DFT results

Compound	Symmetry	System	Functional	Drude plasma energy ħω_p [eV]
KNi₂In₉	P6/mmm, no. 191	-	r2SCAN, from the optical spectrum	3.95
IrO2	P42/mnm	-	r2SCAN, from the optical spectrum	3.89
Li₃Pt₂Bi₂	R3m, no. 160	-	r2SCAN+rVV10, from the optical spectrum	5.88
BaIn₄	I4/mmm, no. 139	-	r2SCAN+rVV10, from the optical spectrum	4.05
CsW2O6	Fd-3m	-	r2SCAN, from the optical spectrum	1.02
MgAuAl	Pnma, no. 62	-	r2SCAN, from the optical spectrum	5.81
Li₂MgSb	F4̄3m, no. 216	-	r2SCAN, from the optical spectrum	4.38
LuZr₂Be₃B₃	P6̄m2, no. 187	-	r2SCAN, from the optical spectrum	4.60
LiMoO₃	Imm2, no. 44	wavelength: 633, thickness: 10	PBEsol, from the optical spectrum	4.90
pyrite-type palladium diantimonide	-	-	r2SCAN, from the optical spectrum	2.92
Hf₃Hg₂B₄	P3̄m1, no. 164	wavelength: 1064, thickness: 10	r2SCAN, from the optical spectrum	3.74
NaZn₂Bi₂	I4/mmm, no. 139	-	r2SCAN+rVV10, from the optical spectrum	4.90